First-principles data

Cd$_{2}$HgZnS$_{4}$ (P-4m2) by Stillinger-Weber (force field) -> lowest optical phonon frequency at Γ (imaginary shown as negative) 63.68 cm^-1
Bi$_{11}$O$_{16}$(PO$_{4}$) (P1) by r2SCAN+SOC -> valence-band spin-splitting energy 6 meV, conduction-band spin splitting 32 meV
Ba3SrZn2 (P4mm) by r2SCAN+rVV10 -> magnetic moment 0.00 μB/atom
FeCoAl$_{12}$ (Amm2) by r²SCAN -> Fe-3d N(E$_{F}$) per eV per Fe atom 0.82, Co-3d N(E$_{F}$) per eV per Co atom 0.55, Al-3p N(E$_{F}$) per eV per Al atom 0.16
Hf5CrN6 (P2/m), neutral N interstitial, 24-atom cell by HSE06 (remark: doubtful: the result may have an error that comes from the set-up or the analysis) -> maximum site-projected spin moment 2.154 μB
C10H8F3NO (P-1) by r2SCAN+rVV10 -> V$_{zz}$ at the O nucleus -15.5 ×10²¹ V/m², asymmetry parameter η of the O EFG tensor 0.16, O quadrupolar coupling magnitude 9.58 MHz, highest pure quadrupole resonance frequency of oxygen 2.86 MHz, V$_{zz}$ at the N nucleus -7.35 ×10²¹ V/m², asymmetry parameter η of the N EFG tensor 0.05
LaCuIn (P-62m) by r²SCAN (remark: without LO-TO splitting) -> top zone-centre optical mode 164 cm^-1
Ge4S7O (P1) by HSE06 -> electron effective mass m* 0.92 m_e
Mg2VWO6 (P1) by r2SCAN+U and HSE06 -> position of the strongest infrared absorption band 477 cm^-1, absolute infrared intensity of the most intense band 1273 km/mol, total intensity of the IR-active modes 11038 km/mol, maximum polar LO phonon wavenumber 811 cm^-1
Hg$_{2}$TcF$_{5}$ (C2/m) by r2SCAN+rVV10 -> on-site magnetic moment m_Tc 1.81 μB
Cs2TcBr5F (I4mm) by r2SCAN+rVV10 -> density-of-states mass of conduction electrons 12 m_e, effective density of states at the conduction band edge at room temperature 9.9e+20 per cm³, energy separation to the next conduction band of the same spin 0.13 eV, hole mass 4.2 m_e, m$_{dh}$* 5.0 m_e, valence-band effective DOS at room temperature 2.8e+20 per cm³
Cu3Ag (C2/m) by r²SCAN -> optical absorption per unit volume of a small spherical particle in water between 400 and 700 nm 31 μm²/μm³, optical absorption per unit volume of a small spherical particle in water between 700 and 1350 nm 0.76 μm²/μm³